DFT results

a GaRh3As2(001) slab (#11) was studied in the study of adsorption in HSE06+D4 (starting from r2SCAN+rVV10's structures), where its carbon adsorption energy E_ads at the HSE06-D4 level equals 2.25 eV.